Simulation summary

With DFT-r2SCAN, we obtain for VWSi4 (C2/m, No. 12) a volume of the unit cell (12 atoms) of 156.1 Å³. Calculations on BaAuO2 (C2/m, No. 12) with B1WC yield a volume of the unit cell (16 atoms) of 278.8 Å³.